Simulation summary

crystal & symmetry & system & experimental value & method & remark & result \\
\hline
CdInGaGeN4 & I-4 & -1% uniaxial strain along [100] & - & SOGGA11-X & - & calculated lowest direct bandgap 3.588 eV \\
K4Na2AsP & P-6m2 & - & - & AM05 & - & calculated lowest direct bandgap 0.300 eV \\
Sc4AlSiNO8 & P21/c & - & - & AK13 & - & calculated lowest direct bandgap 4.253 eV \\
BaLa$_2$SnO$_6$ & R3 & -1.5% uniaxial strain along [0001] & - & AM05 & - & calculated lowest direct bandgap 3.577 eV \\
C52H32N6 & P-1 & - & - & DD-RSH-CAM & - & calculated lowest direct bandgap 3.797 eV \\
K2MgZnAs2 & P-4m2 & - & - & HSE06 hybrid DFT & - & calculated lowest direct bandgap 1.393 eV \\
arsenic selenide & C2/m & - & As2Se3 (phase not stated): smallest direct gap = 2.0 eV (single crystal, 300 K, optical absorption) & PBE0 & - & calculated lowest direct bandgap 1.677 eV \\
Cs2La2ZnCdSe6 & Amm2 & - & - & GGA-PBEsol & - & calculated lowest direct bandgap 2.075 eV \\
PbS2O8 & C2/m & - & - & HSE06 hybrid DFT & - & calculated lowest direct bandgap 2.470 eV; median optical excitation energy 9.629 eV \\
B$_6$C & R$\bar{3}$m & - & - & HISS & doubtful & calculated lowest direct bandgap 0.563 eV \\
ScSb$_3$STe$_5$ & R3m & - & - & optB88-vdW & - & calculated lowest direct bandgap 0.207 eV \\
SnGe$_2$SiO$_8$ & Cmmm & +0.8% uniaxial strain along [010] & - & GGA-PBEsol & - & calculated lowest direct bandgap 1.725 eV \\
Sr$_3$S$_2$Te & P$\bar{3}$m1 & - & - & SOGGA11-X & - & calculated lowest direct bandgap 4.676 eV \\
Ba$_3$B$_2$Ti$_3$O$_{12}$ & P$\bar{6}$2m & +1.6% biaxial strain in the (0001) plane & - & optB88-vdW & - & calculated lowest direct bandgap 2.571 eV \\
rosiaite (lead metaantimonate) & - & - & - & HSE06@PBE & - & calculated lowest direct bandgap 3.641 eV \\
BaAg$_2$SiTe$_3$Se & Cm & - & - & HSE06 hybrid DFT & - & calculated lowest direct bandgap 1.155 eV \\